According to DFT (PBE), V2CuO6 (space group C2/m) has a unit cell volume of 232.8 Å³ and a number of atoms in the cell of 18. At the DFT (PBE) level, L12 Al3Hf shows a unit cell volume of 68.63 Å³, a number of formula units Z of 1 and a volume per atom of 17.16 Å³. At the r2SCAN meta-GGA level, SnIn3Ni2 (space group Fmm2) shows a unit cell volume of 442.8 Å³ and a number of formula units Z of 4. According to DFT (PBEsol), CuBiOS (space group P4/nmm) has a unit cell volume of 125.0 Å³ and a number of atoms in the cell of 8. According to r2SCAN meta-GGA, BaPbO3 (space group Imma) has a unit cell volume (20 atoms) of 317.0 Å³. According to r2SCAN meta-GGA, Pb2NaO4 (space group Fd-3m) has a unit cell volume of 911.7 Å³, a number of formula units Z of 8 and a volume per atom of 16.28 Å³. At the r2SCAN meta-GGA level, ScCu3O6 (space group C2/m) shows a unit cell volume of 236.0 Å³ and a number of formula units Z of 2. At the r2SCAN meta-GGA level, MgBaO2 (space group P3_121) shows a unit cell volume (12 atoms) of 203.5 Å³ and a volume per atom of 16.96 Å³. According to r2SCAN meta-GGA, CmCu2P2 (space group P-3m1) has a unit cell volume (5 atoms) of 85.90 Å³. At the r²SCAN+rVV10 level, Zn2HgS3 (space group Fdd2) shows a unit cell volume of 2032 Å³ and a number of atoms in the cell of 96. According to DFT (PBEsol), PtLu (space group Cmcm) has a unit cell volume (Z = 4) of 162.4 Å³. At the r²SCAN+U level, VPdCsF6 (space group Imma) shows a unit cell volume (Z = 4) of 600.5 Å³. At the MEAM (force field) level, Fe3CoNi8 (space group Cmmm) shows a unit cell volume (24 atoms) of 269.6 Å³. According to r²SCAN+U, CrIn3F6 (space group R-3) has a unit cell volume (hexagonal axes) of 987.6 Å³ and a number of formula units Z of 6. According to r²SCANh, orthorhombic ZnCu2SiS4 has a unit cell volume (Z = 2) of 287.5 Å³. At the DFT (PBE) level, FePt9 (space group P-6m2) shows a unit cell volume of 154.2 Å³ and a number of formula units Z of 1.